Simulation summary

Q: What does r2SCAN with HSE06 band edges give for a Br_i center in Ba(OH)Br (barium hydroxybromide) (space group No. 62)?
A: The ZPL position for electron capture by a center of charge 0 is 3.49 eV, the d_FC (electron capture, initial charge state 0) is 1.08 eV, the mean phonon energy of the q → q − 1 electron-capture transition with q = 0 is 45 meV, the lower bound on the Huang–Rhys factor S for electron capture in charge state 0 is 23.8, the classical CC-diagram barrier to nonradiative electron trapping by a defect of charge 0 is 1.34 eV and the luminescence band maximum for radiative capture of an electron by the defect with charge 0 is 2.41 eV.

Task: estimate the DFT-r2SCAN result for Zn4Ga5Al2 (space group No. 71).
Answer: Zn 3d PDOS at E_F (states/eV/Zn atom) 0.008, Ga 4s PDOS at E_F (states/eV/Ga atom) 0.080, Ga 4p PDOS at E_F (states/eV/Ga atom) 0.30 and Al 3p PDOS at E_F (states/eV/Al atom) 0.20